According to r2SCAN+rVV10, Hg3SnSe2F6 (space group P-3m1) has a unit cell volume of 237.2 Å³, a number of formula units Z of 1 and a volume per atom of 19.77 Å³.
According to DFT-r2SCAN, Al2SnSi2 (space group P6_3/mmc) has a unit cell volume (Z = 2) of 236.7 Å³.
At the DFT-PBEsol level, Ti6Bi2O (space group C2/m) shows a conventional cell volume (Z = 2) of 304.0 Å³ and a volume per atom of 16.89 Å³.
At the DFT-r2SCAN level, Na8Si7O18 (space group R-3m) shows a unit-cell volume (hexagonal axes, 99 atoms) of 1102 Å³.
According to DFT-HSE06, LiBaPb2MgF9 (space group I4mm) has a conventional cell volume (28 atoms) of 382.5 Å³.
At the BEEF-vdW level, Ta2Ni4AlGe5 (space group I4/mmm) shows a conventional cell volume of 342.0 Å³, a number of formula units Z of 2 and a volume per atom of 14.25 Å³.
According to DFT-PBEsol, MgTi2O4 spinel (space group Fd-3m) has a unit-cell volume (56 atoms) of 598.6 Å³.
At the LAK level, CaZnO2 (space group P3m1) shows a volume of the unit cell of 60.48 Å³, a number of formula units Z of 1 and a volume per atom of 15.12 Å³.